We ran r2SCAN+rVV10 on ZrW2O8 (#11) and found that its density is 6.53 g/cm³, its energy above competing phases is 120 meV/atom, its cohesive energy is 6.76 eV/atom and its states at Fermi level is 0.08 per eV per atom. Measurements on ZrW2O8 (P213) find a density of 5.072 g/cm³.
When ScTi3N4 (#166) is calculated with DFT-r2SCAN, the density is 5.14 g/cm³, the energy above competing phases is 3 meV/atom, the cohesive energy is 6.66 eV/atom and the states at Fermi level is 0.34 per eV per atom.